[r2SCAN] MgCuAs in P4/nmm: unit cell volume = 98.28 Å³, number of atoms in the cell = 6, volume per atom = 16.38 Å³
[PET-OMAD-S (machine-learned potential)] Pb6TeS2Se3 in Cm: unit cell volume = 690.1 Å³, number of atoms in the cell = 24
[HISS] MgRh₂In in Fm-3m: unit cell volume (16 atoms) = 245.1 Å³, volume per atom = 15.32 Å³
[r2SCAN+rVV10] MgFe₂O₃ in C2/m (remark: not the ground state): unit cell volume = 115.1 Å³, number of formula units Z = 2
[HSE06] Li2V2SeS5 in P1: unit cell volume (10 atoms) = 233.7 Å³, volume per atom = 23.37 Å³
[r2SCAN] YPS4 in I-4: unit cell volume (Z = 2) = 288.2 Å³, volume per atom = 24.02 Å³
[r2SCAN+rVV10] cesium hexachloropalladate(IV) (Cs₂PdCl₆) in Fm-3m: unit cell volume (Z = 4) = 1035 Å³
[MS2] RhMn in Pm-3m: unit cell volume = 27.38 Å³, number of formula units Z = 1, volume per atom = 13.69 Å³
[r2SCAN] MoSi in P4/nmm: unit cell volume = 55.82 Å³, number of formula units Z = 2
[SOGGA] NbRuCoAl in F-43m: unit cell volume = 217.2 Å³, number of atoms in the cell = 16
[r2SCAN+rVV10] LuSe₂S in Cmcm: unit cell volume = 336.8 Å³, number of formula units Z = 4
[PET-OMAD-S (machine-learned potential)] monoclinic rubidium tantalate in C2/m: unit cell volume (40 atoms) = 660.6 Å³
[r2SCAN] GaZrSbO₆ in P312: unit cell volume (9 atoms) = 102.3 Å³, volume per atom = 11.37 Å³
[r2SCAN] NaCl-type sodium hydride: unit cell volume = 110.4 Å³, number of formula units Z = 4
[LDA] CsCuO in I4/mmm: unit cell volume (Z = 8) = 546.2 Å³
[rVV10] GaTeH in P1: unit cell volume = 154.0 Å³, number of atoms in the cell = 6
[PET-OMat-S (machine-learned potential)] YScN₂ in Fd-3m: unit cell volume = 839.9 Å³, number of formula units Z = 16
[r2SCAN+rVV10] ordered W₀.₅Mo₀.₅S₂ in Pnma: unit cell volume (24 atoms) = 434.2 Å³
[r2SCAN] LiMgH₃ in Pmma: unit cell volume (Z = 2) = 97.50 Å³
[r2SCAN+rVV10] PtSe2 in Pbca: unit cell volume (12 atoms) = 275.0 Å³
[PBE] 15R-SiC in R3m: unit cell volume (hexagonal axes) = 314.7 Å³, number of formula units Z = 15
[PET-OMAD-S (machine-learned potential)] Mg2SSe in Cm: unit cell volume = 388.4 Å³, number of formula units Z = 4
[PBEsol] TaPd₆Zn in P4/mmm: unit cell volume = 116.8 Å³, number of atoms in the cell = 8
[HSE06] In2Te in R-3m: unit cell volume (hexagonal axes, Z = 6) = 577.3 Å³
[PET-OMat-S (machine-learned potential)] BAlN₂ in Pmc2₁: unit cell volume (8 atoms) = 65.47 Å³
[r2SCAN] AlSe in Pnnm: unit cell volume = 213.4 Å³, number of formula units Z = 4, volume per atom = 26.67 Å³
[r2SCAN+rVV10] zinc arsenate (Zn₃(AsO₄)₂) in Cmce: unit cell volume (52 atoms) = 560.6 Å³
[HSE06] wurtzite ZnS in P63mc: unit cell volume (Z = 2) = 79.96 Å³
[r2SCAN+rVV10] AcHAt2 in R3m: unit cell volume (hexagonal axes) = 410.9 Å³, number of formula units Z = 3
[HSE06] Ba₂CoAuN₂ in Pmmm: unit cell volume (Z = 1) = 123.7 Å³
[r2SCAN] Ce3Os in Pnma: unit cell volume = 452.2 Å³, number of atoms in the cell = 16, volume per atom = 28.26 Å³
[LDA+U] CrAlO₂Cl₂ in Pmm2: unit cell volume (6 atoms) = 87.92 Å³, volume per atom = 14.65 Å³